DFT results

We ran r2SCAN+rVV10 on TaAg2KSe4 (space group Ama2, #40) and found that its nearest neighbours (Ta–Se) is 2.40 Å, its nearest neighbours (Ag–Se) is 2.60 Å and its nearest neighbours (K–Se) is 3.50 Å.
When Ra3NCl3 (space group C2/m) is calculated with r2SCAN+rVV10, the nearest neighbours (Ra–N) is 2.45 Å and the nearest neighbours (Ra–Cl) is 3.17 Å.